| crystal | space group | system | functional | remark | result | experiment |
|---|---|---|---|---|---|---|
| C13H13ClCuN2O2 | P-1 | - | r2SCAN+rVV10 | - | distance to the convex hull 229 meV per atom; cohesive energy of the solid 4.90 eV atom⁻¹; mass density 1.80 g/cm^3 | - |
| Mg3IrO6 | R3, No. 146 | u: 5.3, double counting: following, bands: pbesol, kelvin: 600 | PBEsol+DMFT at 600 K with U = 5.3 eV and no U on the anions, paramagnetic | - | paramagnetic DMFT band gap 0.0 eV; ratio of the DMFT effective mass to the band mass 1.36; DMFT electronic specific heat coefficient per formula unit 24.9 mJ/(mol K²); maximum persistent local magnetic moment along one axis in the paramagnetic state (DMFT) 0.59 μ_B; largest unscreened (instantaneous) local moment along one axis within DMFT 1.60 μ_B | - |
| Cu(BF4)F | C2/c, No. 15 | - | DFT (r2SCAN) | - | shear modulus 12.1 GPa; Young's modulus 31.0 GPa; ν 0.28; mass density 3.29 g/cm^3; bulk modulus −V(∂P/∂V) 21.8 GPa; universal anisotropy index A^U 3.3 | - |
| HfSiO4 | I41/amd | vacancy of O next to a vacancy of Si | PBE0 | v_O–v_Si can rearrange into a lower defect; v_Si(-4) may not be converged; v_Si can rearrange into a lower defect | association energy for V_O^{2+} + V_Si^{4-} → (V_O–V_Si)^{2-} (> 0 is attractive) 5.92 eV; association energy for V_O^{+} + V_Si^{4-} → (V_O–V_Si)^{3-} (> 0 is attractive) 3.41 eV | - |
| CaSi(PO4)2 | C2/m | - | DFT (r2SCAN) | - | electron–LO-phonon coupling constant α_e 4.09; electron-polaron binding energy E_b 216 meV; m*_pol (electron) 1.4 m_e; hole–LO-phonon Fröhlich coupling α_h 8.10; effective longitudinal optical phonon frequency 50 meV | - |
| C13H14N4O5 | P-1, No. 2 | - | r2SCAN+rVV10 | - | distance to the convex hull 383 meV per atom; cohesive energy of the solid 4.77 eV atom⁻¹; mass density 1.60 g/cm^3 | - |
| Ti6Mn5In | Immm, No. 71 | - | DFT (r2SCAN) | - | mass density 6.01 g/cm^3 | - |
| CoB (cobalt monoboride) | I4_1/amd, No. 141 | - | MACE-MPA-0 (machine-learned potential) | - | polycrystalline shear modulus in the Voigt-Reuss-Hill approximation 124.1 GPa; Hill Young's modulus E_H 322.1 GPa; C11 344.4 GPa; C12 234.9 GPa; C13 193.1 GPa; C33 470.4 GPa | - |
| Eu3Pd2Sn2 | Pbcm, No. 57 | - | DFT (r2SCAN) | - | net spin moment 0.00 μB/atom | - |
| CuTaO3F | P-1 | - | r2SCAN+U | - | ⟨q_Bader⟩(Cu) 1.33 e; ⟨q_Bader⟩(Ta) 3.01 e; ⟨q_Bader⟩(O) -1.19 e; ⟨q_Bader⟩(F) -0.76 e | - |
| AgInSeTe | R3m, No. 160 | - | PET-OMat-S (machine-learned potential) | - | lowest zone-center optical phonon frequency (negative if imaginary) 29.64 1/cm | - |
| BaAlSiH | P3m1, No. 156 | - | DFT (r2SCAN) | - | single-axis rms displacement u_rms (Ba, 0 K) 0.039 angstrom; single-axis rms displacement u_rms (Al, 0 K) 0.053 angstrom; single-axis rms displacement u_rms (Si, 0 K) 0.054 angstrom; single-axis rms displacement u_rms (H, 0 K) 0.133 angstrom | - |
| CaCuGe2O6 | P2_1/c, No. 14 | 600 K | DFT (r2SCAN) | - | size of cubic forces relative to harmonic forces in per cent for classical thermal motion 22; percent of heat-carrying phonon scattering due to four-phonon processes 16; wave-like tunneling share of κ_L in percent 39 | - |
| Sc8CuC4 | I4/m, No. 87 | - | DFT (r2SCAN) | - | reflectance at a wavelength of 450 nm 35 %; reflectance at a wavelength of 550 nm 35 %; reflectance at a wavelength of 633 nm 38 %; reflectance at a wavelength of 650 nm 38 % | - |
| Y2BeO4 | Pnma, No. 62 | positive charge carriers (holes) | HSE06 + spin-orbit coupling | - | S at carrier concentration 1e+18 cm⁻³ and T = 600 K 755 uV/K; S at carrier concentration 1e+19 cm⁻³ and T = 600 K 557 uV/K; S at carrier concentration 1e+20 cm⁻³ and T = 600 K 361 uV/K; S at carrier concentration 1e+21 cm⁻³ and T = 600 K 182 uV/K | - |
| CsRbHfCl4Br2 | I-4m2, No. 119 | - | DFT (LDA) | doubtful: the cell and its end members may not have kept one structure | E_mix (ref. Rb2HfCl4Br2 and Cs2HfCl4Br2, both I4/mmm) 2.059 meV per atom | - |
| PdAlTe2 | R3m, No. 160 | - | r2SCAN+rVV10 | - | Fermi-level density of states 0.41 per eV per atom | - |
| amorphous Ta52Nb41Ge7 oxide | - | - | r2SCAN+rVV10 | a learned potential made the glass | harmonic specific heat at 100 K 0.154 J g⁻¹ K⁻¹; harmonic specific heat at 150 K 0.228 J g⁻¹ K⁻¹; harmonic specific heat at 200 K 0.285 J g⁻¹ K⁻¹; harmonic specific heat at 250 K 0.328 J g⁻¹ K⁻¹; harmonic specific heat at 300 K 0.360 J g⁻¹ K⁻¹; harmonic specific heat at 400 K 0.404 J g⁻¹ K⁻¹ | - |
| La4CTe2S | P2/m, No. 10 | - | r2SCAN+rVV10 | - | λ_dip (reflectance) 600 nm; minimum reflectance of the dip 18 % | - |
| CdGeN2 (cadmium germanium nitride) | Pna2_1, No. 33 | - | r2SCAN shifted to the HSE06 gap | - | long-wavelength limit of the optical refractive index n_∞ 2.34; ε_∞ 5.50; real refractive index (589 nm) 2.50; optical birefringence (λ → ∞) 0.033; birefringence Δn at 589 nm 0.017; direct absorption onset at α = 1 μm⁻¹ 2.34 eV | - |
| Sr3MnN4 | P1 | - | hybrid DFT (HSE06) | - | computed direct gap E_g^dir 0.86 eV | - |
| Ca2Y | Cmcm, No. 63 | - | DFT (r2SCAN) | - | Y 4d orbital occupancy per atom 2.2; centre of gravity of the occupied Y 4d states with respect to the Fermi energy -0.69 eV | - |
| rock-salt InSe | Fm-3m | (001) surface, 14.5 Å film | HSE12s | - | computed band gap 0.00 eV | bulk InSe (rhombohedral, R3m): band gap = 1.32 eV (indirect) |
| Ti4Ir3Zn | Fmmm, No. 69 | - | DFT (r2SCAN) | - | color coordinate L* 78; CIE a* 2; color parameter b* 5; chroma in the CIE L*a*b* colour space 6 | - |
| YAl3O6 | R3, No. 146 | uniaxial strain ∥ [0001]: +2.25% | DFT (PBEsol) | - | static k value 14.0 | - |
| InAl2NAs2 | P3m1, No. 156 | -1% (0001) biaxial strain | DFT (r2SCAN) | - | unit-cell parameter a 3.820 angstrom; unit cell dimension c 9.417 angstrom; mass density 4.641 g/cm^3; mean nearest-neighbor separation 2.201 angstrom; distance from indium to the closest atom in its first coordination shell 2.296 angstrom; maximum first-shell In–neighbour separation r_max 2.296 angstrom | - |
| alpha-quartz SiO2 | P3221 | Mg on Si's site next to N on O's site | hybrid DFT (HSE06) | Mg_Si–N_O(-3) may not be converged; Mg_Si–N_O can rearrange into a lower defect; shallow levels aren't counted | q_min (most negative stable charge) -3 e | - |
| KNa2Sb | Fm-3m, No. 225 | - | hybrid DFT (HSE06) | - | computed direct gap E_g^dir 1.50 eV; computed energy gap including spin-orbit interaction 1.31 eV; computed direct gap E_g,dir with spin-orbit coupling included 1.31 eV | band gap = 1.0 eV, band gap = 1.0 eV (cubic, p-type photocathode) |
| amorphous Ge74Bi20Al6 oxide | - | - | r2SCAN+rVV10 | a learned potential made the glass | ρ 4.774 g/cm^3; Young's modulus 48.214 GPa; average cation coordination number 4.402; bond length averaged over all bonds 1.892 angstrom; formation energy relative to the pure elements -1.737 eV atom⁻¹ | - |
| Pbcn aluminum tantalate (010) on F-43m gallium antimonide (110) | - | - | r2SCAN+rVV10 | - | work of interfacial separation 0.280 J/m2; shortest interfacial contact distance 2.11 angstrom; interface dipole (ID) 0.107 eV | - |
| Ba4BiAsO | I4mm, No. 107 | - | r2SCAN + spin-orbit coupling | The undoped crystal's own electrons and holes change the coefficient by 10 μV/K or more up to 10¹⁸ per cm³ at 600 K and up to 10¹⁹ at 900 K, and the second set's often at heavier doping and lower temperature too. Those values hang on the gap, and on giving electrons and holes the same relaxation time. r2SCAN usually makes a gap too narrow. HSE06 gives these bands a gap of 0.70 eV | intrinsic S at T = 300 K (DOS scattering model) -131 uV/K; intrinsic S at T = 600 K (DOS scattering model) -107 uV/K; intrinsic S at T = 900 K (DOS scattering model) -91 uV/K | - |
| Ba2H3Cl | P-3m1, No. 164 | - | hybrid DFT (HSE06) | - | computed band gap 3.04 eV | - |